Computed values

PET-OMat-S (machine-learned potential) run on D022 tantalum trialuminide finished: unit-cell volume = 128.0 Å³, number of formula units Z = 2
GAM run on potassium tetrahydrogallate (F4̄3m, No. 216) finished: unit-cell volume (24 atoms) = 424.9 Å³